Calculated properties

When the potassium sodium uranium bromide KNaUBr6 [#163] is calculated with r2SCAN+U shifted to the HSE06 gap, the direct absorption edge (α = 1 μm⁻¹) is 4.00 eV, the calculated blueshift of the absorption onset from the bandgap is 0.84 eV, the direct absorption edge (α = 10 μm⁻¹) is 4.13 eV, the 589 nm absorption coefficient due to k-conserving transitions is 0.00 per μm and the limiting efficiency of a 0.5-micrometre-thick solar cell based on the direct absorption spectrum is 0.4 %.

When ordered Rb1.5Li0.5CrO4 [#164] is calculated with r2SCAN shifted to the HSE06 gap, the direct absorption edge (α = 1 μm⁻¹) is 4.49 eV, the calculated blueshift of the absorption onset from the bandgap is 0.02 eV, the direct absorption edge (α = 10 μm⁻¹) is 4.58 eV, the 589 nm absorption coefficient due to k-conserving transitions is 0.00 per μm and the limiting efficiency of a 0.5-micrometre-thick solar cell based on the direct absorption spectrum is 0.0 %.

When C10H5ClO3 [#2] is calculated with r2SCAN+rVV10 shifted to the HSE06 gap, the direct absorption edge (α = 1 μm⁻¹) is 3.73 eV, the calculated blueshift of the absorption onset from the bandgap is 0.09 eV, the direct absorption edge (α = 10 μm⁻¹) is 3.88 eV, the 589 nm absorption coefficient due to k-conserving transitions is 0.00 per μm and the limiting efficiency of a 0.5-micrometre-thick solar cell based on the direct absorption spectrum is 0.5 %.

When ordered Cs0.75Rb0.25F [#139] is calculated with r2SCAN shifted to the HSE06 gap, the direct absorption edge (α = 1 μm⁻¹) is 7.59 eV, the calculated blueshift of the absorption onset from the bandgap is 0.37 eV, the direct absorption edge (α = 10 μm⁻¹) is 8.37 eV, the 589 nm absorption coefficient due to k-conserving transitions is 0.00 per μm and the limiting efficiency of a 0.5-micrometre-thick solar cell based on the direct absorption spectrum is 0.0 %.

When C22H28N4O6 [#2] is calculated with r2SCAN+rVV10 shifted to the HSE06 gap, the direct absorption edge (α = 1 μm⁻¹) is 4.70 eV, the calculated blueshift of the absorption onset from the bandgap is 0.22 eV, the direct absorption edge (α = 10 μm⁻¹) is 4.95 eV, the 589 nm absorption coefficient due to k-conserving transitions is 0.00 per μm and the limiting efficiency of a 0.5-micrometre-thick solar cell based on the direct absorption spectrum is 0.0 %.

We ran r2SCAN shifted to the HSE06 gap on the beryllium aluminum sulfide BeAl2S4 [#121] and found that its direct absorption edge (α = 1 μm⁻¹) is 4.68 eV, its calculated blueshift of the absorption onset from the bandgap is 0.68 eV, its direct absorption edge (α = 10 μm⁻¹) is 5.38 eV, its 589 nm absorption coefficient due to k-conserving transitions is 0.00 per μm and its limiting efficiency of a 0.5-micrometre-thick solar cell based on the direct absorption spectrum is 0.0 %.

We ran r2SCAN+U shifted to the HSE06 gap on Mn3FeCr2P6O24 [#1] and found that its direct absorption edge (α = 1 μm⁻¹) is 2.82 eV, its calculated blueshift of the absorption onset from the bandgap is 0.07 eV, its direct absorption edge (α = 10 μm⁻¹) is 3.21 eV, its 589 nm absorption coefficient due to k-conserving transitions is 0.00 per μm and its limiting efficiency of a 0.5-micrometre-thick solar cell based on the direct absorption spectrum is 6.2 %.

We ran r2SCAN shifted to the HSE06 gap on the dysprosium erbium silver oxide DyErAg2O4 [#164] (remark: 4f levels left out) and found that its direct absorption edge (α = 1 μm⁻¹) is 4.67 eV, its calculated blueshift of the absorption onset from the bandgap is 0.94 eV, its direct absorption edge (α = 10 μm⁻¹) is 4.74 eV, its 589 nm absorption coefficient due to k-conserving transitions is 0.00 per μm and its limiting efficiency of a 0.5-micrometre-thick solar cell based on the direct absorption spectrum is 0.0 %.

We ran r2SCAN shifted to the HSE06 gap on Ra3Tc2O8 [R-3m] and found that its direct absorption edge (α = 1 μm⁻¹) is 2.86 eV, its calculated blueshift of the absorption onset from the bandgap is 0.12 eV, its direct absorption edge (α = 10 μm⁻¹) is 3.05 eV, its 589 nm absorption coefficient due to k-conserving transitions is 0.00 per μm and its limiting efficiency of a 0.5-micrometre-thick solar cell based on the direct absorption spectrum is 6.0 %.

We ran r2SCAN shifted to the HSE06 gap on SrEu(CN2)I2 [Cm] and found that its direct absorption edge (α = 1 μm⁻¹) is 3.29 eV, its calculated blueshift of the absorption onset from the bandgap is 0.09 eV, its direct absorption edge (α = 10 μm⁻¹) is 3.52 eV, its 589 nm absorption coefficient due to k-conserving transitions is 0.00 per μm and its limiting efficiency of a 0.5-micrometre-thick solar cell based on the direct absorption spectrum is 2.3 %.

When RbUTaO6 [Imma] is calculated with r2SCAN shifted to the HSE06 gap+SOC, the direct absorption edge (α = 1 μm⁻¹) is 3.48 eV, the calculated blueshift of the absorption onset from the bandgap is 0.22 eV, the direct absorption edge (α = 10 μm⁻¹) is 4.37 eV, the 589 nm absorption coefficient due to k-conserving transitions is 0.00 per μm and the limiting efficiency of a 0.5-micrometre-thick solar cell based on the direct absorption spectrum is 1.2 %.

When body-centered orthorhombic beryllium hydride is calculated with r2SCAN shifted to the HSE06 gap, the direct absorption edge (α = 1 μm⁻¹) is 6.99 eV, the calculated blueshift of the absorption onset from the bandgap is 0.27 eV, the direct absorption edge (α = 10 μm⁻¹) is 7.66 eV, the 589 nm absorption coefficient due to k-conserving transitions is 0.00 per μm and the limiting efficiency of a 0.5-micrometre-thick solar cell based on the direct absorption spectrum is 0.0 %.